With r²SCAN+rVV10, we obtain for ZnO (biaxial ε∥ = -2.4%, (0001) plane) an energy relative to the unstrained structure of 9.896 meV atom⁻¹ and an average in-plane stress (tensile positive) of -5.591 GPa.

Calculations on MgZn2O3 [No. 156] (biaxial ε∥ = -2%, (0001) plane) with CHGNet 0.3.0 (machine-learned potential) yield an energy relative to the unstrained structure of 5.433 meV atom⁻¹ and an average in-plane stress (tensile positive) of -3.567 GPa.